Calculated properties

1. rhombohedral ordered Sc0.5Al0.5N in R-3m, No. 166, ε_biax = +1.6% in the (0001) plane: DFT-PBEsol calculated E_gap 0.65 eV
2. NiCu2Al in F-43m: DFT-PBE calculated E_gap 0.00 eV
3. tetragonal SnTi2BaO6 in P4mm, No. 99: DFT (r2SCAN) calculated E_gap 1.40 eV
4. ZrTi3N4 in Cmmm: DFT-PBEsol calculated E_gap 0.00 eV
5. tetragonal Sr4Sb2O in I4mm, No. 107: hybrid DFT (HSE06) calculated E_gap 1.57 eV
6. Rb2WNF5 in I4mm: hybrid DFT (HSE06) calculated E_gap 4.73 eV
7. rhombohedral TlAsF6 (thallium hexafluoroarsenate) in R-3, No. 148: hybrid DFT (HSE06) calculated E_gap 6.25 eV
8. trigonal ZnBeS2 in P3m1, No. 156, uniaxial strain ∥ [0001]: -2%: PBE0@PBE calculated E_gap 5.04 eV
9. orthorhombic Pt2NiK2S4 in Fmmm, No. 69: DD-r2SCANH with spin-orbit coupling calculated E_gap 2.07 eV
10. tetragonal ordered Ga0.2Al0.8As in I-4, No. 82, (100) face, 4.5-Å-thick slab: DFT-PBE (remark: doubtful: the gap is so narrow that the bands may be crossed or inverted) calculated E_gap 0.08 eV
11. BaNi4Se6 in C2/m: DFT (r2SCAN) calculated E_gap 0.13 eV
12. zinc-blende BP in F-43m, +2.4% biaxial strain in the (001) plane: WC calculated E_gap 0.74 eV; vs lab value: unstrained BP (F-43m): band gap 2.0 eV (298 K)